Simulation summary

Q: What does PBEsol, from the optical spectrum give for the yttrium telluride Y<sub>2</sub>Te [I4/mmm] (wavelength: 633, thickness: 10)?
A: The plasma energy of the free electrons is 3.30 eV.

Q: What does r2SCAN, from the optical spectrum give for NbVC2 [R-3m]?
A: The plasma energy of the free electrons is 5.41 eV.